Formula, Space group, Case, Theory, Peak p-type ZT at 600 K with the lattice thermal conductivity scaled from 300 K
Cu2AuVSe4, P31, temperature: 300, "derived from AMSET without the carriers' screening of phonons (r2SCAN's bands fitted to HSE06's, with spin-orbit coupling), and from the phonons' Boltzmann equation (r2SCAN)", 2.53